Calculated properties

formula & functional & relative energy (starting structure = 0) [eV] \\
\hline
GaN: GaN with 2 C and 1 Si added, and 1 Ga and 1 N removed, in charge state +2, structure 7e5a46 & DFT-r2SCAN & -1.50 \\
Si: the Si(001) surface with 6 F added, structure ca0619 & PBEsol & -0.25 \\
HfO2: monoclinic HfO2 with 2 C and 1 N added, and 1 O removed, in charge state +1, structure 916b61 & PBEsol & -0.99 \\